DFT results

Calculations on ordered Hf$_{0.5}$Zr$_{0.5}$O$_2$ (Cmmm, orthorhombic) with r2SCAN yield a hole polaron binding energy (Fröhlich model) of 278 meV and a Fröhlich polaron binding energy E$_p$ (electron) of 218 meV.